First-principles data

Task: estimate the r2SCAN+U result for the (10-11) surface of BaHfSe3 [P63/mmc] (remark: perhaps lowered by a distortion).
Answer: surface energy 0.46 J/m2

Task: estimate the optPBE-vdW result for the rhombohedral LaFe2Si(11-20) surface [#166] (4.0 Å thin film) (remark: doubtful: it includes the strain energy of another functional's geometry).
Answer: surface energy 1.62 J/m2